{"compound": "tetragonal Zr2MnPd", "space_group": "P4/mmm", "method": "r²SCAN", "slope of ln(magnetic moment) vs. ln(volume)": 1.11, "incompressibility K [GPa]": 108}
{"compound": "trigonal CrFe2", "space_group": "P-3m1", "method": "r²SCAN", "slope of ln(magnetic moment) vs. ln(volume)": 1.41, "incompressibility K [GPa]": 190}
{"compound": "trigonal ZnMnAsO6", "space_group": "P-31c", "method": "r²SCAN+U", "slope of ln(magnetic moment) vs. ln(volume)": 0.54, "incompressibility K [GPa]": 154}
{"compound": "tetragonal Ti5ZnIn2", "space_group": "I4/mmm", "method": "r²SCAN", "slope of ln(magnetic moment) vs. ln(volume)": 2.48, "incompressibility K [GPa]": 101}
{"compound": "Y3Ni8Rh", "space_group": "R-3m", "method": "r²SCAN", "slope of ln(magnetic moment) vs. ln(volume)": 2.23, "incompressibility K [GPa]": 147}
{"compound": "cubic Mg2Ni6B", "space_group": "Fm-3m", "method": "r²SCAN", "slope of ln(magnetic moment) vs. ln(volume)": 0.71, "incompressibility K [GPa]": 166}
{"compound": "trigonal Ba3Mn2WO9", "space_group": "P-3m1", "method": "r²SCAN+U", "slope of ln(magnetic moment) vs. ln(volume)": 0.33, "incompressibility K [GPa]": 142}
{"compound": "monoclinic FePd6", "space_group": "C2/m", "method": "r²SCAN", "slope of ln(magnetic moment) vs. ln(volume)": 0.12, "incompressibility K [GPa]": 184}
{"compound": "tetragonal ZrNi6Al", "space_group": "P4/mmm", "method": "r²SCAN", "slope of ln(magnetic moment) vs. ln(volume)": 1.41, "incompressibility K [GPa]": 195}
{"compound": "hexagonal VMoGaC", "space_group": "P-6m2", "method": "r²SCAN", "slope of ln(magnetic moment) vs. ln(volume)": 6.33, "incompressibility K [GPa]": 196}
{"compound": "monoclinic La4IrAu2", "space_group": "C2/m", "method": "r²SCAN", "slope of ln(magnetic moment) vs. ln(volume)": -2.23, "incompressibility K [GPa]": 45.3}
{"compound": "hexagonal Sc2Si", "space_group": "P-62m", "method": "r²SCAN", "slope of ln(magnetic moment) vs. ln(volume)": 0.37, "incompressibility K [GPa]": 84.7}